monoclinic Hf2TaS3Te3 [Cm] by rMS-RPBEl -> computed E_gap 0.0 eV
LaScO3/La0.5Y0.5Sc0.5In0.5O3 on KTaO3(001) by a dielectric-dependent hybrid+SOC (remark: this method failed a lab check: barrier for electrons) -> CBO (La0.5Y0.5Sc0.5In0.5O3 − LaScO3) 0.214 eV
monoclinic Y6SbTe2Se3 [C2/m] by r2SCAN+rVV10 -> Sb-site V_zz 0.52 ×10²¹ V/m², Sb-site field-gradient asymmetry parameter 0.18, Sb NQCC (absolute value) 6.80 MHz, highest Sb NQR frequency 2.03 MHz, Te-site V_zz 4.40 ×10²¹ V/m², Te-site field-gradient asymmetry parameter 0.07
monoclinic V4O3F9 [C2] by r2SCAN+U and HSE06 (remark: has imaginary modes) -> optical dielectric constant 3.82, optical index n 1.95, birefringence 0.479, normal-incidence reflectance below the band gap 0.104, electronic dipole polarizability 23.0 Å³ per formula unit, largest ω_LO among the polar modes 881 cm^-1
monoclinic Ca3FeMoO7 [Cm] by r2SCAN+U -> bulk modulus B_0 129 GPa
monoclinic GaCrTe3 [P2_1/m] by r2SCAN+rVV10 -> T_N 119 K, molecular-field ordering temperature 257 K, θ_CW 188 K, energy span of the magnon dispersion 70 meV, spin-wave velocity v_sw (maximum) 8.8 km s⁻¹
orthorhombic Pt3In2Ge [Cmcm] by r²SCAN -> reflectance at 450 nm 51 %, reflectance at 550 nm 55 %, reflectance at 633 nm 59 %, reflectance at 650 nm 59 %
CaSn(CO3)2 [R-3] by HSE -> computed direct gap E_g^dir 4.85 eV, computed E_g (with SOC) 4.76 eV, computed minimum direct band gap with spin-orbit coupling 4.80 eV
Fe3Pt3Cu2 [Immm] by r²SCAN -> Fe 3d projected DOS at the Fermi level (states/eV per Fe atom) 0.50, Pt 5d projected DOS at the Fermi level (states/eV per Pt atom) 0.27, Cu 3d projected DOS at the Fermi level (states/eV per Cu atom) 0.12
Ag4(SO4)Te [P213] by r²SCAN -> E above hull 0.0 meV atom⁻¹, cohesive energy of the solid 3.56 eV per atom, mass per unit volume 6.51 g/cm³, energy of formation including the spin-orbit interaction -0.750 eV per atom
monoclinic Pb2CdO2Br2 [C2/m], at T = 300 K by r2SCAN+rVV10 -> median group velocity of heat-carrying phonons along the direction of highest thermal conductivity 1.2 km s⁻¹, median lifetime of heat-carrying phonons along the direction of highest thermal conductivity 10 ps
CaAuAl2 [Cmcm], In substituting for Al, 1 in 16 by r²SCAN -> ΔE_sub 0.1 eV
(010) orthorhombic ZrTi2N surface [Cmmm], Ti-terminated, with ZrN beneath by r²SCAN -> outward shift δz of outer Ti atoms with respect to mid-slab -0.05 Å
monoclinic Sr2CaWO6 [C2/m] by r²SCAN -> E above hull 10 meV atom⁻¹, cohesive energy of the solid 6.12 eV per atom, mass per unit volume 5.92 g/cm³, energy of formation including the spin-orbit interaction -3.044 eV per atom
(011) orthorhombic YFeB2 surface [Pnma] by r²SCAN -> E_surf 2.0 J/m²
cubic WV [Pm-3m] by vdW-DF2 -> average volume per atom 15 Å3/atom
orthorhombic ZnSiSb2 [Pna2_1] by PET-OMAD-S (machine-learned potential) -> minimum optical phonon frequency ω_min at the Γ point (imaginary modes negative) 43.26 cm^-1
tetragonal BaMg4Zn4 [P4_2/nmc] by r²SCAN -> computed E_gap 0.0 eV
tetragonal SrScBi [I4/mmm] by r2SCAN+rVV10 -> Sr 4d projected DOS at the Fermi level (states/eV per Sr atom) 0.54, Sc 3d projected DOS at the Fermi level (states/eV per Sc atom) 1.20, Bi 6s projected DOS at the Fermi level (states/eV per Bi atom) 0.008, Bi 6p projected DOS at the Fermi level (states/eV per Bi atom) 0.061
orthorhombic In2Ga6Al [Cmmm] by r²SCAN -> CIELAB lightness 94, CIE a* 0.00, b* 0.00, colour coordinate C* (CIELAB) 0.00
LaTa2Al4 [I4/mmm] by r²SCAN -> nearest-neighbour spacing d(Al–Al) 2.71 Å, nearest-neighbour spacing d(Ta–Ta) 2.75 Å, closest La–Al contact distance 3.04 Å
hexagonal Ru2B3 [P6_3/mmc], Cr_Ru center, 1 of 16 replaced by DFT-LDA -> D(E) averaged from about 0.4 eV below to about 0.4 eV above E_F 0.230 states/eV per atom
monoclinic ZrO2 [P21/c], La on Zr's site next to Si on Zr's site by HSE (remark: the host may rearrange around La_Zr–Si_Zr(+2); the host may rearrange around La_Zr(+2)) -> binding energy (energy released on pairing) for Fermi level at the host's own trapped hole's level 0.72 eV
monoclinic BaEuF5 [C2/c] by r²SCAN (remark: the magnetic order is undecided) -> maximum local moment m_max 5.90 μ_B, saturation magnetization 0.00 T, lowest energy among non-FM spin configurations, referenced to FM 0.0 meV per magnetic atom
Ca2HfNbAs4 [P2/m] by r²SCAN -> reflectance at 450 nm 33 %, reflectance at 550 nm 34 %, reflectance at 633 nm 37 %, reflectance at 650 nm 37 %
rhombohedral CaAl9Bi2Sb7Te [R3m] by r2SCANh -> computed E_gap 1.6 eV
C16H13Cl2FN2OS [P-1] by r2SCAN+rVV10 -> E above hull 318 meV atom⁻¹, cohesive energy of the solid 4.92 eV per atom, mass per unit volume 1.60 g/cm³
hexagonal Gd3O [P6_322] by HSE -> D(E) averaged from about 0.2 eV below to about 0.2 eV above E_F 0.446 states/eV per atom, DOS spin polarization near E_F 42.17 %, maximum atom-resolved spin moment 7.289 μ_B
rhombohedral CdSnAsP [R3m] by r2SCAN+rVV10 -> average on-site force constant of Cd 102 N/m, average on-site force constant of Sn 155 N/m, average on-site force constant of As 123 N/m, average on-site force constant of P 163 N/m
tetragonal YAg4 [I4/m] by r²SCAN -> ρλ product along the least favorable axis 18.5 ×10⁻¹⁶ Ω m²
orthorhombic tetracalcium aluminoferrite (Ca2FeAlO5) [Ima2], at T = 300 K by r2SCAN+U -> lattice component of thermal conductivity (κ_l) 2.8 W/(m K), lattice thermal conductivity κ_pure of isotopically pure material 2.8 W/(m K), lattice contribution to the thermal conductivity with 100 nm grains 2.5 W/(m K), thermal diffusivity due to phonons 1.1 mm²/s, volumetric heat capacity at constant volume 2.64 MJ/(m³ K), specific-heat-weighted anharmonic phonon linewidth in percent of frequency 4.4
RhPtNi2 [P4mm], (110) surface, 3.8 Å film by vdW-DF2 -> D(E) averaged from about 0.2 eV below to about 0.2 eV above E_F 2.046 states/eV per atom, DOS spin polarization near E_F -24.64 %, maximum atom-resolved spin moment 0.659 μ_B